{"formula": "AgLaBaTe3", "sg": "P21/m", "xc": "r2SCAN+rVV10 shifted to the HSE06 gap", "calculated energy difference ΔE (absorption onset minus band gap) [eV]": 0.81, "energy at which direct absorption first reaches 10 per micrometre [eV]": 2.74, "α_direct at λ = 589 nm [per μm]": 0.89, "η_max of an ideal 0.5 μm thick solar cell (direct transitions only) [%]": 14.2}
{"formula": "BeAg2SiSe4", "sg": "I-4", "xc": "r2SCAN shifted to the HSE06 gap", "calculated energy difference ΔE (absorption onset minus band gap) [eV]": 0.21, "energy at which direct absorption first reaches 10 per micrometre [eV]": 3.41, "α_direct at λ = 589 nm [per μm]": 0.00, "η_max of an ideal 0.5 μm thick solar cell (direct transitions only) [%]": 10.2}
{"formula": "OsTl2K2O6", "sg": "C2/m", "xc": "r2SCAN shifted to the HSE06 gap", "calculated energy difference ΔE (absorption onset minus band gap) [eV]": 0.12, "energy at which direct absorption first reaches 10 per micrometre [eV]": 1.10, "η_max of an ideal 0.5 μm thick solar cell (direct transitions only) [%]": 26.4}
{"formula": "TiCrNaS4", "sg": "Cm", "xc": "r2SCAN shifted to the HSE06 gap", "calculated energy difference ΔE (absorption onset minus band gap) [eV]": 0.05, "energy at which direct absorption first reaches 10 per micrometre [eV]": 1.37, "α_direct at λ = 589 nm [per μm]": 19, "η_max of an ideal 0.5 μm thick solar cell (direct transitions only) [%]": 31.4}
{"formula": "Ag2HgSiTeS3", "sg": "Cm", "xc": "r2SCAN+rVV10 shifted to the HSE06 gap", "calculated energy difference ΔE (absorption onset minus band gap) [eV]": 0.52, "energy at which direct absorption first reaches 10 per micrometre [eV]": 2.69, "α_direct at λ = 589 nm [per μm]": 4.0, "η_max of an ideal 0.5 μm thick solar cell (direct transitions only) [%]": 20.2}
{"formula": "AsI3F6", "sg": "P-1", "xc": "r2SCAN+rVV10 shifted to the HSE06 gap", "calculated energy difference ΔE (absorption onset minus band gap) [eV]": 0.09, "α_direct at λ = 589 nm [per μm]": 0.00, "η_max of an ideal 0.5 μm thick solar cell (direct transitions only) [%]": 13.5}
{"formula": "AlInMnSe4", "sg": "I-4", "xc": "r2SCAN+rVV10 shifted to the HSE06 gap", "calculated energy difference ΔE (absorption onset minus band gap) [eV]": 0.09, "energy at which direct absorption first reaches 10 per micrometre [eV]": 3.31, "α_direct at λ = 589 nm [per μm]": 0.00, "η_max of an ideal 0.5 μm thick solar cell (direct transitions only) [%]": 9.5}
{"formula": "Rb2TeF7", "sg": "C2/c", "xc": "r2SCAN shifted to the HSE06 gap", "calculated energy difference ΔE (absorption onset minus band gap) [eV]": 0.12, "energy at which direct absorption first reaches 10 per micrometre [eV]": 1.70, "α_direct at λ = 589 nm [per μm]": 0.00, "η_max of an ideal 0.5 μm thick solar cell (direct transitions only) [%]": 4.2}
{"formula": "Cu2S3O12", "sg": "R-3", "xc": "r2SCAN shifted to the HSE06 gap", "calculated energy difference ΔE (absorption onset minus band gap) [eV]": 0.10, "energy at which direct absorption first reaches 10 per micrometre [eV]": 1.78, "α_direct at λ = 589 nm [per μm]": 41, "η_max of an ideal 0.5 μm thick solar cell (direct transitions only) [%]": 26.6}
{"formula": "Na4YPu3S8", "sg": "R-3m", "xc": "r2SCAN shifted to the HSE06 gap", "calculated energy difference ΔE (absorption onset minus band gap) [eV]": 0.01, "energy at which direct absorption first reaches 10 per micrometre [eV]": 2.90, "α_direct at λ = 589 nm [per μm]": 0.00, "η_max of an ideal 0.5 μm thick solar cell (direct transitions only) [%]": 15.4}
{"formula": "YbCaK2P2", "sg": "P-4m2", "xc": "r2SCAN+rVV10 shifted to the HSE06 gap", "calculated energy difference ΔE (absorption onset minus band gap) [eV]": 0.08, "energy at which direct absorption first reaches 10 per micrometre [eV]": 1.92, "α_direct at λ = 589 nm [per μm]": 13, "η_max of an ideal 0.5 μm thick solar cell (direct transitions only) [%]": 27.8}
{"formula": "PdNaF4", "sg": "P21/c", "xc": "r2SCAN shifted to the HSE06 gap", "calculated energy difference ΔE (absorption onset minus band gap) [eV]": 0.16, "energy at which direct absorption first reaches 10 per micrometre [eV]": 2.90, "α_direct at λ = 589 nm [per μm]": 0.00, "η_max of an ideal 0.5 μm thick solar cell (direct transitions only) [%]": 7.5}